Within r²SCAN, the 99Ru Mössbauer spectrum of 6H-perovskite Ba3NiRu2O9 is found to have an isomer shift against Ru metal (Ru) of 0.00 mm/s, a quadrupole coupling (Ru) of -0.08 mm/s, a field gradient Vzz (Ru) of -0.97 ×10²¹ V/m² and a field gradient's asymmetry (Ru) of 0.18.